First-principles data

[r²SCAN] thulium actinium tungsten nitride TmAcW2N6 (C2/c, No. 15): density of states effective mass for electrons = 3.8 m0, conduction-band effective DOS at 300 K = 1.9e+20 cm^-3, energy offset of the second conduction band from the first = 0.00 eV, valence-band hole effective mass = 1.3 m0, hole density-of-states effective mass = 1.3 m0, 300 K effective density of valence-band states N_V = 3.6e+19 cm^-3
[r²SCAN] Zn4B2S6O25 (P-3, No. 147): density of states effective mass for electrons = 0.59 m0, conduction-band effective DOS at 300 K = 1.1e+19 cm^-3, energy offset of the second conduction band from the first = 1.19 eV, valence-band hole effective mass = 12 m0, hole density-of-states effective mass = 15 m0, 300 K effective density of valence-band states N_V = 1.5e+21 cm^-3
[r²SCAN] francium sodium rhodium fluoride Fr2NaRh3F12 (R-3m, No. 166): density of states effective mass for electrons = 13 m0, conduction-band effective DOS at 300 K = 1.1e+21 cm^-3, energy offset of the second conduction band from the first = 0.00 eV, valence-band hole effective mass = 8.4 m0, hole density-of-states effective mass = 24 m0, 300 K effective density of valence-band states N_V = 2.9e+21 cm^-3
[r²SCAN] tetragonal holmium pyrogermanate: density of states effective mass for electrons = 0.44 m0, conduction-band effective DOS at 300 K = 7.4e+18 cm^-3, energy offset of the second conduction band from the first = 1.10 eV, valence-band hole effective mass = 15 m0, hole density-of-states effective mass = 15 m0, 300 K effective density of valence-band states N_V = 1.5e+21 cm^-3
[r2SCAN+U] Na3UI2Cl6 (C2/m, No. 12): density of states effective mass for electrons = 11 m0, conduction-band effective DOS at 300 K = 8.6e+20 cm^-3, splitting between the lowest CB and the next like-spin CB = 0.00 eV, energy of the opposite-spin conduction band minimum above the CBM = 0.51 eV, valence-band hole effective mass = 18 m0, hole density-of-states effective mass = 12 m0
[r2SCAN+U] BiTiWO6 (C2): density of states effective mass for electrons = 1.5 m0, conduction-band effective DOS at 300 K = 4.5e+19 cm^-3, splitting between the lowest CB and the next like-spin CB = 0.25 eV, energy of the opposite-spin conduction band minimum above the CBM = 0.18 eV, valence-band hole effective mass = 5.0 m0, hole density-of-states effective mass = 3.9 m0
[r2SCAN+rVV10] Nb3SI3Cl4 (P3m1, No. 156): density of states effective mass for electrons = 7.5 m0, conduction-band effective DOS at 300 K = 5.1e+20 cm^-3, energy offset of the second conduction band from the first = 0.70 eV, valence-band hole effective mass = 6.1 m0, hole density-of-states effective mass = 16 m0, 300 K effective density of valence-band states N_V = 1.6e+21 cm^-3
[r2SCAN+rVV10] BaLaCuTeSeS (Pnma, No. 62): density of states effective mass for electrons = 0.85 m0, conduction-band effective DOS at 300 K = 2e+19 cm^-3, energy offset of the second conduction band from the first = 0.23 eV, valence-band hole effective mass = 1.3 m0, hole density-of-states effective mass = 1.2 m0, 300 K effective density of valence-band states N_V = 3.4e+19 cm^-3
[r²SCAN] BaB2S4 (Cc, No. 9): density of states effective mass for electrons = 2.2 m0, conduction-band effective DOS at 300 K = 8e+19 cm^-3, energy offset of the second conduction band from the first = 0.53 eV, valence-band hole effective mass = 3.2 m0, hole density-of-states effective mass = 4.4 m0, 300 K effective density of valence-band states N_V = 2.3e+20 cm^-3
[r²SCAN] CsPuSbO6 (Imma, No. 74): density of states effective mass for electrons = 1.5 m0, conduction-band effective DOS at 300 K = 4.6e+19 cm^-3, splitting between the lowest CB and the next like-spin CB = 0.14 eV, valence-band hole effective mass = 7.0 m0, hole density-of-states effective mass = 8.1 m0, 300 K effective density of valence-band states N_V = 5.8e+20 cm^-3
[r2SCAN+rVV10] potassium europium mercury antimonide KEuHgSb (F-43m, No. 216): density of states effective mass for electrons = 0.97 m0, conduction-band effective DOS at 300 K = 2.4e+19 cm^-3, splitting between the lowest CB and the next like-spin CB = 0.60 eV, energy of the opposite-spin conduction band minimum above the CBM = 0.25 eV, valence-band hole effective mass = 1.1 m0, hole density-of-states effective mass = 4.7 m0
[r²SCAN] lutetium pyrogermanate (C2/m, No. 12): density of states effective mass for electrons = 0.41 m0, conduction-band effective DOS at 300 K = 6.7e+18 cm^-3, energy offset of the second conduction band from the first = 2.14 eV, valence-band hole effective mass = 4.0 m0, hole density-of-states effective mass = 7.8 m0, 300 K effective density of valence-band states N_V = 5.5e+20 cm^-3
[r2SCAN+U] LiTi2O4 (C2/m): density of states effective mass for electrons = 8.1 m0, conduction-band effective DOS at 300 K = 5.7e+20 cm^-3, splitting between the lowest CB and the next like-spin CB = 0.01 eV, valence-band hole effective mass = 1.9 m0, hole density-of-states effective mass = 5.2 m0, 300 K effective density of valence-band states N_V = 3e+20 cm^-3
[r²SCAN] terbium formate (R3m, No. 160): density of states effective mass for electrons = 2.1 m0, conduction-band effective DOS at 300 K = 7.5e+19 cm^-3, energy offset of the second conduction band from the first = 0.00 eV, valence-band hole effective mass = 2.1 m0, hole density-of-states effective mass = 13 m0, 300 K effective density of valence-band states N_V = 1.2e+21 cm^-3
[r²SCAN] SrPuN2 (P63/mmc): density of states effective mass for electrons = 2.4 m0, conduction-band effective DOS at 300 K = 9e+19 cm^-3, splitting between the lowest CB and the next like-spin CB = 0.05 eV, energy of the opposite-spin conduction band minimum above the CBM = 0.49 eV, valence-band hole effective mass = 1.3 m0, hole density-of-states effective mass = 1.9 m0
[r2SCAN+U] manganese metasilicate clinopyroxene: density of states effective mass for electrons = 0.45 m0, conduction-band effective DOS at 300 K = 7.7e+18 cm^-3, splitting between the lowest CB and the next like-spin CB = 1.17 eV, valence-band hole effective mass = 23 m0, hole density-of-states effective mass = 14 m0, 300 K effective density of valence-band states N_V = 1.3e+21 cm^-3
[r²SCAN] BaAgSeF (P4/nmm): density of states effective mass for electrons = 0.35 m0, conduction-band effective DOS at 300 K = 5.2e+18 cm^-3, energy offset of the second conduction band from the first = 1.18 eV, valence-band hole effective mass = 0.96 m0, hole density-of-states effective mass = 3.0 m0, 300 K effective density of valence-band states N_V = 1.3e+20 cm^-3
[r²SCAN] barium gallium thorium nitride BaGaThN3 (P21/m, No. 11): density of states effective mass for electrons = 0.38 m0, conduction-band effective DOS at 300 K = 5.8e+18 cm^-3, energy offset of the second conduction band from the first = 0.21 eV, valence-band hole effective mass = 1.1 m0, hole density-of-states effective mass = 2.5 m0, 300 K effective density of valence-band states N_V = 1e+20 cm^-3
[r²SCAN] lithium rhodium titanium oxide LiRhTiO4 (Imma, No. 74): density of states effective mass for electrons = 4.8 m0, conduction-band effective DOS at 300 K = 2.6e+20 cm^-3, energy offset of the second conduction band from the first = 0.02 eV, valence-band hole effective mass = 1.9 m0, hole density-of-states effective mass = 2.0 m0, 300 K effective density of valence-band states N_V = 7e+19 cm^-3
[r2SCAN+rVV10] AsI (C2/m, No. 12): density of states effective mass for electrons = 0.45 m0, conduction-band effective DOS at 300 K = 7.5e+18 cm^-3, energy offset of the second conduction band from the first = 0.52 eV, valence-band hole effective mass = 0.68 m0, hole density-of-states effective mass = 0.91 m0, 300 K effective density of valence-band states N_V = 2.2e+19 cm^-3
[r2SCAN+U] Na2CdMnCl6 (R3): density of states effective mass for electrons = 0.51 m0, conduction-band effective DOS at 300 K = 9.1e+18 cm^-3, splitting between the lowest CB and the next like-spin CB = 0.59 eV, valence-band hole effective mass = 1.6 m0, hole density-of-states effective mass = 2.7 m0, 300 K effective density of valence-band states N_V = 1.1e+20 cm^-3
[r²SCAN] potassium cadmium hydride K3CdH5 (I4/mcm, No. 140): density of states effective mass for electrons = 1.8 m0, conduction-band effective DOS at 300 K = 5.9e+19 cm^-3, energy offset of the second conduction band from the first = 0.01 eV, valence-band hole effective mass = 3.9 m0, hole density-of-states effective mass = 3.6 m0, 300 K effective density of valence-band states N_V = 1.7e+20 cm^-3
[r2SCAN+rVV10] RbCmTe4 (P4/nbm): density of states effective mass for electrons = 1.6 m0, conduction-band effective DOS at 300 K = 5.2e+19 cm^-3, splitting between the lowest CB and the next like-spin CB = 0.00 eV, valence-band hole effective mass = 0.55 m0, hole density-of-states effective mass = 1.2 m0, 300 K effective density of valence-band states N_V = 3.3e+19 cm^-3
[r2SCAN+rVV10] CsHgAsS3 (P21/c, No. 14): density of states effective mass for electrons = 0.54 m0, conduction-band effective DOS at 300 K = 1e+19 cm^-3, energy offset of the second conduction band from the first = 0.72 eV, valence-band hole effective mass = 3.0 m0, hole density-of-states effective mass = 5.4 m0, 300 K effective density of valence-band states N_V = 3.1e+20 cm^-3